Calculations on F-43m SiC(110) on Pmn21 Te2SO7(010) with r2SCAN+rVV10 yield an ideal work of separation of 0.37 J m-2, a shortest distance across the interface of 1.73 angstrom and an interfacial dipole energy of -0.02 eV.

With r2SCAN+rVV10, we obtain for the Zn(0001)–TaSi2(11−21) (C40 structure) interface an ideal work of separation of 2.29 J m-2, an equilibrium contact angle of 0 degrees and an interlayer distance at the interface of 1.85 angstrom.

With r2SCAN+rVV10, we obtain for tetragonal Mo2N(100)/hexagonal MoP(10-11) an ideal work of separation of 3.77 J m-2, a shortest distance across the interface of 2.18 angstrom and a contact potential difference V_CPD of -0.423 eV.

With r2SCAN+rVV10, we obtain for orthorhombic W2C(101)/cubic AlSb(110) (remark: this method failed a lab check: work of separation) an ideal work of separation of 2.36 J m-2.

With r2SCAN+rVV10, we obtain for P42/mnm MgF2(101) on Cmce KO(111) an ideal work of separation of 0.242 J m-2, a shortest distance across the interface of 2.67 angstrom and an interfacial dipole energy of 0.104 eV.

Calculations on NiAl(110) on W2C(101) (ζ-Fe2N structure) with r2SCAN+rVV10 yield an ideal work of separation of 3.31 J m-2, a work of adhesion (capped at twice the metal surface energy) of 3.31 J m-2 and an interlayer distance at the interface of 1.93 angstrom.

With r2SCAN+rVV10, we obtain for tetragonal AlGaAs2(112) [zincblende (110)]/tetragonal CuInSe2(110), lattice match 2 a work of separation W_sep of 1.41 J m-2, a minimum film–substrate interatomic distance of 2.35 angstrom and a dipole at the interface of -0.01 eV.

Calculations on orthorhombic Nb2C(100)/tetragonal Ba2CaWO6(101) with r2SCAN+rVV10 (remark: this method failed a lab check: work of separation) yield an ideal work of separation of 2.15 J m-2.